Compound; Symmetry; Method; Volume of the unit cell [Å³]; Number of formula units Z
MgO12Sr4V3; P1, No. 1; PBE+U; 243.6; 1